DFT results

| Compound | Symmetry | System | Functional | Remark | Result | experimental value |
|---|---|---|---|---|---|---|
| Ga3CuLa2 | P6/mmm, #191 | - | r2SCAN+rVV10 | - | volumetric mass density 6.64 g cm⁻³; energy above the convex hull of competing phases 27 meV per atom; cohesive energy of the solid 4.25 eV/atom; electronic DOS g(E_F) 0.61 per eV per atom | - |
| HgPd3 | I4/mmm, #139 | - | phonons alone in r2SCAN, at 300 K | - | r2SCAN electron mean free path at 300 K 20.5 nm | - |
| Si2GeC | P-4m2, #115 | - | PET-OMAD-S (machine-learned potential) | doubtful: the cell and its end members may not have kept one structure | formation energy referenced to the F-43m phases of SiC and SiGe 369.3 meV per atom | - |
| Ga2HgO4 | Fd-3m, #227 | temperature: 300 | PET-OMAD, anharmonic (SCPH), static frequency at 300 K, on a structure that the potential relaxed and DFT didn't | - | static SCPH frequency of the lowest zone-center optical mode at 300 K using an MLIP 79 cm^-1 | - |
| hexagonal cadmium sulfide | - | - | a calculation of effective masses (r2SCAN on HSE06+D3's structure, without spin-orbit coupling) | - | average hole effective mass 1.18 m_e; electron DOS mass 0.17 m_e; smallest principal value of the conduction-band effective mass tensor 0.16 m_e; electron effective mass in the heaviest direction 0.18 m_e; splitting between the lowest and next conduction bands at the conduction band minimum 1.57 eV; hole DOS mass 1.84 m_e | hole mass 0.81 m_e (300 K), electron mass 0.2 m_e (at Γ) |
| Fe2CaSrO5 | P4/mmm, #123 | - | r2SCAN | - | volumetric mass density 4.73 g cm⁻³; cohesive energy of the solid 5.34 eV/atom | - |
| SrCu2Ga | R-3m | - | r2SCAN | - | phonon-limited resistivity along the most conductive direction at 300 K 9.99 uOhm cm; maximum-to-minimum directional resistivity ratio 9.97; phonon-limited resistivity at 77 K from the Ziman formula (r2SCAN) 2.92 uOhm cm; temperature coefficient of the phonon-limited resistivity at 300 K in r2SCAN 0.346 % per K; Drude momentum relaxation time at T = 300 K calculated with r²SCAN 10.0 fs; r2SCAN plasma frequency 5.84 eV | - |
| Ca4Li | R-3m, #166 | - | r2SCAN+rVV10 | - | V/N 39 A^3/atom | - |
| ordered Cs0.75Rb0.25F | Pm-3m, #221 | - | LDA | - | CBM effective mass 0.40 m_e | - |
| Re12HgSr6O48 | P422, #89 | - | r2SCAN | - | static k value 5 | - |
| BiF4 | P4/nbm | - | r2SCAN+rVV10 | - | V/N 14 A^3/atom | - |
| cubic perovskite potassium tantalate | - | - | r2SCAN | - | volumetric mass density 7.01 g cm⁻³; energy above the convex hull of competing phases -97 meV per atom; cohesive energy of the solid 6.39 eV/atom | density 7.012 g/cm³ (cubic perovskite) |
| ordered Ga0.25Al0.75Sb0.5As0.5 | Pm, #6 | - | PET-MAD-S 1.6 (machine-learned potential) | - | Hill-averaged shear modulus G_H 33.69 GPa; Hill-averaged Young's modulus 84.87 GPa; maximum zone-centre phonon frequency ω_max of the modelled cell 354.5 cm^-1; formation energy referenced to the Pm phases of GaAl3Sb4 and GaAl3As4 25.88 meV per atom; Voigt-Reuss-Hill Poisson ratio ν_VRH 0.260; Vickers hardness predicted by an empirical model 5.087 GPa | - |
| CrWO4 | Cmmm | - | r2SCAN+U fit to orders, Monte Carlo | - | Curie temperature from energy mapping 149 K | - |
| InSbTe3 | R3m, #160 | 2D sheet, 3 layers | PBE+D3(BJ) | - | cleaving energy 0.5 J/m² | - |
| Zr3Po3I2Cl12 | P2 | - | rev-vdW-DF2 | - | volumetric mass density 4.11 g cm⁻³ | - |